Computed values

r²SCAN predicts that MgCu3Al2 in P4/mmm has a reflectance (450 nm) of 73 %, a reflectance (550 nm) of 73 %, a reflectance (633 nm) of 70 % and a reflectance (650 nm) of 70 %. r²SCAN gives monoclinic ZrTiCo in P21/m a reflectance (450 nm) of 52 %, a reflectance (550 nm) of 53 %, a reflectance (633 nm) of 54 % and a reflectance (650 nm) of 55 %. r²SCAN gives tetragonal Nb5Mo4Co in P4/mmm a reflectance (450 nm) of 56 %, a reflectance (550 nm) of 56 %, a reflectance (633 nm) of 61 % and a reflectance (650 nm) of 61 %. r²SCAN gives MgZrPtAu in F-43m a reflectance (450 nm) of 39 %, a reflectance (550 nm) of 42 %, a reflectance (633 nm) of 51 % and a reflectance (650 nm) of 54 %.